Calculated properties

According to HSE06+D3, AgZnInTe3 (Cm) has a unit cell volume (Z = 2) of 367.8 Å³. According to r2SCAN meta-GGA, Ca₄NCl₅ (C2/m) has a unit cell volume (Z = 2) of 478.6 Å³. According to r2SCAN meta-GGA, Li3NbO4 (P21/m) has a unit cell volume of 187.8 Å³ and a number of atoms in the cell of 16. At the DFT (PBEsol) level, Cd3SSe2 (Imm2) shows a unit cell volume of 323.1 Å³ and a number of formula units Z of 2. At the r2SCAN+rVV10 level, AgIn₅Te₄S₄ (P4̄2m) shows a unit cell volume (Z = 1) of 421.0 Å³ and a volume per atom of 30.07 Å³. According to DFT (PBEsol), GaSi5 (P-6m2) has a unit cell volume of 87.55 Å³ and a number of atoms in the cell of 6. According to r2SCAN+rVV10, V₅Se₄S₄ (C2/m) has a unit cell volume (26 atoms) of 478.4 Å³. According to r2SCAN+U, K₂NaCrF₆ (P4/mmm) has a unit cell volume (Z = 1) of 140.8 Å³. According to HSEsol, W₄NbC₅ (Amm2) has a unit cell volume (20 atoms) of 206.8 Å³ and a volume per atom of 10.34 Å³. According to DFT (PBE), Lu₂Si₄TaNbO₁₆ (P4̄m2) has a unit cell volume (24 atoms) of 262.4 Å³. According to r2SCAN meta-GGA, calcium iodate (Ca(IO₃)₂) (C2/c) has a unit cell volume (Z = 4) of 591.5 Å³. According to r2SCAN meta-GGA, Y₃W₂SbO₁₂ (Pc) has a unit cell volume of 457.9 Å³, a number of formula units Z of 2 and a volume per atom of 12.72 Å³. At the r2SCAN meta-GGA level, CsErS₂ (R3̄m) shows a unit cell volume (hexagonal axes) of 344.9 Å³ and a number of formula units Z of 3. According to DFT (PBEsol), KNa₂CrO₄ (I4̄2m) has a unit cell volume (16 atoms) of 236.4 Å³ and a volume per atom of 14.78 Å³. According to MACE-MPA-0 (machine-learned potential), Sr₂TiTaO₆ (P4/mmm) has a unit cell volume of 129.4 Å³, a number of atoms in the cell of 10 and a volume per atom of 12.94 Å³. At the DFT (PBE) level, wurtzite zinc telluride (P6₃mc) shows a unit cell volume (4 atoms) of 117.3 Å³.